Simulation summary

According to Slack's formula on r2SCAN's elastic constants, Ca2MgC3O9 (Cc, no. 9) has a Slack-model lattice thermal conductivity κL at 300 K of 2.3 W m-1 K-1.

According to PET-MAD-S 1.6 (machine-learned potential), ZnSiSbAs (I212121, no. 24) has a K0 of 60 GPa.

At the r2SCAN+rVV10 shifted to the HSE06 gap level, PbPtCl6 (lead hexachloroplatinate) (R-3m, no. 166) shows a refractive index extrapolated to infinite wavelength of 2.21, an optical dielectric constant of 4.90, a real refractive index (589 nm) of 2.36, an optical birefringence (λ → ∞) of 0.205, an optical anisotropy Δn (589 nm) of 0.233 and a direct absorption onset at α = 1 μm⁻¹ of 2.79 eV.

At the TM level, WB4 (tungsten tetraboride) (P63/mmc, no. 194) shows a heat of formation of -0.3 eV/atom.

According to r2SCAN, W2Ta (I4/mmm, no. 139) has a Ta 5d electron count per atom (filled states) of 4.0, an occupied Ta 5d band center relative to the Fermi level of -2.35 eV, a W 5d electron count per atom (filled states) of 5.0 and an occupied W 5d band center relative to the Fermi level of -2.43 eV.

According to HSE06, zinc-blende GaP (F-43m) has a theoretical band-gap energy of 2.3 eV. In the lab, it shows a band gap of 2.25 eV (zincblende, 300 K).

According to r2SCAN, AuCoSrP (P4/nmm, no. 129) has a plasma frequency of 4.06 eV, a √⟨v_F²⟩ of 4.93 ×10⁵ m/s, a ρλ of 16.6 ×10⁻¹⁶ Ω m², a lowest Drude plasma frequency of 1.67 eV, a maximum Drude plasma frequency of 4.83 eV and a product of bulk resistivity and mean free path (ρ0λ) along the optimal axis of 12.3 ×10⁻¹⁶ Ω m².

According to r2SCAN, CdZnSeS (R3m) has a mass per unit volume of 5.01 g/cm³, an energy above the convex hull of competing phases of 86 meV per atom and a cohesive energy of 2.79 eV/atom.

According to r2SCAN+D3(BJ), InGa3Te3S (P3m1) (at 1.5 GPa) has a theoretical Eg (direct) of 0.945 eV.

According to PBEsol, ZnTe (zinc telluride) (F-43m, no. 216) (P = 6 GPa) has a lattice thermal conductivity (κxx + κyy + κzz)/3 at 300 K of 16.52 W m-1 K-1 and a direction-averaged lattice contribution to the thermal conductivity at 300 K with every element isotopically pure of 17.65 W m-1 K-1. As measured, ZnTe (cubic, F-43m) at ambient pressure has a thermal conductivity of 0.18 W/(cm K) (300 K).

According to r2SCAN, TiSr2GeO6 (Fm-3m, no. 225) has a mean Sr Bader volume of 15.0 Å3, a mean Ti Bader volume of 6.7 Å3, a mean Ge Bader volume of 5.9 Å3 and a mean O Bader volume of 12.0 Å3.

At the r2SCAN+U level, CoLi3O3 (P-1, no. 2) shows an average volume per atom of 10 Å³ per atom.

At the HSE06 level, LuSr2PO6 (Fm-3m, no. 225) shows a theoretical Eg (direct) of 6.711 eV.

According to r2SCAN, PdCo2Ti3 (P4/mmm, no. 123) has an electric field gradient (EFG) Vzz at cobalt nuclei of 0.63 ×10²¹ V/m², a Co-site field-gradient asymmetry parameter of 0.00, a Co quadrupolar coupling magnitude of 6.45 MHz, a highest ν_NQR(Co) of 1.38 MHz, an electric field gradient (EFG) Vzz at palladium nuclei of -1.78 ×10²¹ V/m² and a Pd-site field-gradient asymmetry parameter of 0.00.

At the Ziman's formula (on r2SCAN's electron-phonon coupling, with PBEsol's spin-orbit correction) level, Ta5Se2 (I4/mmm, no. 139) shows a r2SCAN phonon-limited temperature coefficient of resistivity α at 300 K with any correction for spin-orbit coupling of 0.352 % per K.

At the r2SCAN with spin–orbit coupling level, MoN2 (P-6m2) (remark: The undoped crystal's own electrons and holes change the coefficient by 10 μV/K or more up to 10¹⁸ per cm³ at 900 K, and the second set's often at heavier doping and lower temperature too. Those values hang on the gap, and on giving electrons and holes the same relaxation time. r2SCAN usually makes a gap too narrow. HSE06 gives these bands a gap of 1.17 eV) shows a ratio of a-axis electrical conductivity to relaxation time at 600 K without doping of 0.00040 ×10¹⁸ per Ω m s, a ratio of a-axis electrical conductivity to relaxation time at 900 K without doping of 0.020 ×10¹⁸ per Ω m s, an intrinsic c-axis conductivity normalised by the relaxation time τ at 600 K of 0.00042 ×10¹⁸ per Ω m s and an intrinsic c-axis conductivity normalised by the relaxation time τ at 900 K of 0.023 ×10¹⁸ per Ω m s.